Simulation summary

compound  space group  case  functional  remark  result
CdTeBr6  C2/m  -  HSE06  -  computed direct band gap 2.87 eV; computed band gap including spin-orbit coupling 2.47 eV; computed minimum vertical band gap in the presence of SOC 2.66 eV
LiHg2BSe4  I-4  -  MACE-MPA-0 (machine-learned potential)  -  Voigt–Reuss–Hill shear modulus 16.91 GPa; polycrystalline Young's modulus (Hill) 45.03 GPa; single-crystal elastic constant C11 62.77 GPa; single-crystal elastic constant C12 40.05 GPa; single-crystal elastic constant C13 35.32 GPa; single-crystal elastic constant C33 55.37 GPa
CaNiGaSi  R3m  -  r2SCAN  -  intensity reflection coefficient at 450 nm 37 %; intensity reflection coefficient at 550 nm 46 %; intensity reflection coefficient at 633 nm 47 %; intensity reflection coefficient at 650 nm 48 %
Ga3AsP2  Cmc21  -  PET-OMat-S (machine-learned potential)  -  atomic volume 22 Å³/atom
TiTa5  P21/m  -  r2SCAN  -  avg. Bader vol. (Ti) 11.1 Å^3; avg. Bader vol. (Ta) 19.2 Å^3
La3NiPt2In3  P-62m  -  r2SCAN  -  superconducting Tc (mu* = 0.10) 6.2 K; superconducting Tc (mu* = 0.16) 3.8 K
LuAu3  -  slab cut parallel to the (100) plane, around 7 angstroms thick, outermost gold swapped out for palladium  HSE06  -  density of electronic states g(E) within roughly 0.2 eV on either side of the Fermi level 0.276 states/eV per atom
AgSnSb  F-43m  +0.75% strain applied along the [001] axis  PBEsol+D3(BJ)  -  ΔE vs. the undeformed cell 0.115 meV per atom; uniaxial stress (tension positive) 0.257 GPa
La3Ni3Si7  Amm2  (100) surface, ending in LaNi2Si4 over La2NiSi3 and, on the other side, ending in La2NiSi3 over LaNi2Si4  r2SCAN  -  average surface energy 1.36 J/m²; isotropic part of the mean tensile surface stress 1.5 N/m
SnGe2O6  P42/mnm  (101) slab  r²SCAN+rVV10  -  surface energy σ 1.2 J/m²
CuCrSbO6  P42nm  -  r²SCAN+U  -  principal EFG component V_zz at the Cu site -0.90 ×10²¹ V/m²; EFG asymmetry parameter η at the Cu site 0.59; Cu NQCC (absolute value) 4.77 MHz; position of the highest-frequency peak in the copper NQR spectrum 2.52 MHz; principal EFG component V_zz at the Cr site -8.99 ×10²¹ V/m²; EFG asymmetry parameter η at the Cr site 0.34
alpha-lithium aluminum hexahydride  -  mobile electrons  HSE06 + SOC  -  highest power factor normalised by the relaxation time at 300 K 34 ×10¹⁰ W/(m K² s); highest power factor normalised by the relaxation time at 600 K 73 ×10¹⁰ W/(m K² s); highest power factor normalised by the relaxation time at 900 K 99 ×10¹⁰ W/(m K² s)
AlBAs2  R3m  -  r2SCAN  -  computed direct band gap 0.870 eV
RuP3  P-1  -  r²SCAN + SOC  The undoped crystal's own electrons and holes change the coefficient by 10 μV/K or more up to 10¹⁸ per cm³ at 900 K, and the second set's often at heavier doping and lower temperature too. Those values hang on the gap, and on giving electrons and holes the same relaxation time. r2SCAN usually makes a gap too narrow. HSE06 gives these bands a gap of 1.91 eV  intrinsic Seebeck coefficient along the direction of highest electrical conductivity at 600 K -240 μV/K; intrinsic Seebeck coefficient along the direction of highest electrical conductivity at 900 K -216 μV/K; intrinsic Seebeck coefficient along the second most conductive axis at 600 K -744 μV/K; intrinsic Seebeck coefficient along the second most conductive axis at 900 K -434 μV/K; Seebeck coefficient α without doping (third most conductive axis, T = 600 K) -496 μV/K; Seebeck coefficient α without doping (third most conductive axis, T = 900 K) -252 μV/K
monolayer ZrSe2 on IrO2(110)  -  -  r²SCAN+rVV10  -  unrelaxed work of separation W_sep 0.412 J/m²; equilibrium interlayer distance d_eq 2.21 Å; work function Φ of the contact 5.98 eV; vacuum level with the sheet relative to that without it -0.378 eV
K3ScPu2O9  P-3m1  -  r2SCAN  -  separation of the two highest valence bands in the VBM spin channel 0.85 eV